Q: What does r2SCAN+rVV10 with HSE06 band edges give for Pm-3m HfIr3(110) on P42/mnm Bi2MgO6(110) (remark: this method failed a lab check: a barrier's change between two metals on one substrate)?
A: The n-type barrier height is -1.22 eV and the p-type barrier height is 2.29 eV.

Q: What does r2SCAN with HSE06 band edges give for Yb on c-BN(001) (remark: this method failed its lab check)?
A: The n-type barrier height is 4.45 eV and the p-type barrier height is 1.34 eV.

Task: estimate the r2SCAN+rVV10 with HSE06 band edges result for Pd5B2 (11-1)/LaN (100) (remark: this method failed a lab check: a barrier's change between two metals on one substrate).
Answer: n-type barrier height 0.03 eV and p-type barrier height 0.61 eV

Task: estimate the r2SCAN+rVV10 with HSE06 band edges result for Fm-3m Cu(110) on I-42d AgGaTe2(110) (remark: this method failed a lab check: a barrier's change between two metals on one substrate).
Answer: n-type barrier height 0.413 eV and p-type barrier height 0.645 eV

Task: estimate the r2SCAN+rVV10 with HSE06 band edges result for Fm-3m Au(100) on Pnma SrHfO3(010) (remark: this method failed a lab check: a barrier's change between two metals on one substrate).
Answer: n-type barrier height 2.85 eV and p-type barrier height 2.90 eV

Q: What does r2SCAN with HSE06 band edges give for a ScNi2 contact on α-Ga2O3 (0001) (remark: this method failed its lab check)?
A: The n-type barrier height is -0.21 eV and the p-type barrier height is 4.83 eV.

Q: What does r2SCAN+rVV10 with HSE06 band edges give for MoP (10-10)/hexagonal CdSe (11-20) (remark: this method failed a lab check: a barrier's change between two metals on one substrate)?
A: The n-type barrier height is 0.00 eV and the p-type barrier height is 1.45 eV.

Q: What does r2SCAN with HSE06 band edges give for a TiNi contact on GaN (0001) (remark: this method failed its lab check)?
A: The n-type barrier height is 0.03 eV and the p-type barrier height is 3.12 eV.

Task: estimate the r2SCAN with HSE06 band edges result for a Sb contact on Cd2SeTe (110) (remark: this method failed a lab check: a barrier's change between two contacts on one III–V crystal; this method failed a lab check: a barrier's change between two nitrides or other such compounds on Si or Ge).
Answer: n-type barrier height 0.119 eV and p-type barrier height 0.978 eV

Q: What does r2SCAN with HSE06 band edges give for Y3Si5 on AlGaAs2(110) (remark: this method failed a lab check: a barrier's change between two contacts on one III–V crystal; this method failed a lab check: a barrier's change between two nitrides or other such compounds on Si or Ge)?
A: The n-type barrier height is 0.904 eV and the p-type barrier height is 0.835 eV.

Task: estimate the r2SCAN+rVV10 with HSE06 band edges result for Os (0001)/MgAl2O4 (111), lattice match 2 (remark: this method failed a lab check: a barrier's change between two metals on one substrate).
Answer: n-type barrier height 2.61 eV and p-type barrier height 4.66 eV

Task: estimate the r2SCAN+rVV10 with HSE06 band edges result for BaAg5 (0001)/SnS2 (0001) (remark: this method failed a lab check: a barrier's change between two metals on one substrate).
Answer: n-type barrier height 0.25 eV and p-type barrier height 2.04 eV